According to optPBE-vdW, Ni3Se4 (space group Fd-3m) has a unit-cell volume of 1025 Å³ and a number of formula units Z of 8.
According to r²SCAN, Co$_2$GeO$_4$ (space group Fd$\bar{3}$m, No. 227) has a conventional cell volume (Z = 8) of 566.1 Å³.
At the PET-MAD-S 1.6 (machine-learned potential) level, Ag3CuS2 (space group I41/a) shows a unit cell volume (48 atoms) of 923.8 Å³.
At the MACE-MPA-0 (machine-learned potential) level, SiSn (space group P6$_3$/mmc, No. 194) shows a volume of the conventional unit cell of 92.51 Å³ and a number of formula units Z of 2.